r²SCAN run on bismuth vanadium oxide (BiV₃O₉) [C222₁, no. 20] finished: unit cell volume (52 atoms) = 797.2 Å³
r²SCAN run on Na2Nb4O7(SeO3)4 [P-1] finished: unit cell volume (Z = 1) = 418.8 Å³, volume per atom = 14.44 Å³
r²SCAN+U run on rubidium sodium cobalt chloride (Rb₂NaCoCl₆) [Immm, no. 71] finished: volume of the unit cell = 525.2 Å³, number of formula units Z = 2
SevenNet-0 (machine-learned potential) run on WIr₂Ni intermetallic [I4/mmm, no. 139] finished: volume of the conventional unit cell (8 atoms) = 112.0 Å³
r²SCAN run on Hf₆CoPd₂ intermetallic [Amm2, no. 38] finished: cell volume V = 343.3 Å³, number of formula units Z = 2
r²SCAN+rVV10 run on PtC [R-3m] finished: unit cell volume (hexagonal axes, 12 atoms) = 128.6 Å³
GGA-PBEsol run on Ti2NbV3N6 [R3] finished: unit cell volume (hexagonal axes, Z = 3) = 331.7 Å³
GGA-PBEsol run on Ca4 Ge1 O2 Sn1 Sr2 [Cmmm, no. 65] finished: unit cell volume = 453.4 Å³, number of formula units Z = 2